Simulation summary

behierite (TaBO4)
functional: DFT-r2SCAN
net magnetization: 0.00 μB/atom

In3Pr2Ca (space group P4/mmm)
functional: DFT-r2SCAN
remark: 4f moments left out
net magnetization: 0.00 μB/atom

MoTeS4 (space group P2/m), +2% biaxial strain in the (100) plane
functional: DFT-HSE06
net magnetization: 0.33 μB/atom

ilmenite-type MnGeO3 (space group R-3)
functional: r2SCAN+U
net magnetization: 0.00 μB/atom

Fe12CrGe3 (space group Pm-3m)
functional: DFT-r2SCAN
net magnetization: 1.67 μB/atom

AlScCa3SiS8 (space group Pc)
functional: DFT-r2SCAN
net magnetization: 0.00 μB/atom

Cu3K2O2I (space group R-3m)
functional: DFT-r2SCAN
net magnetization: 0.00 μB/atom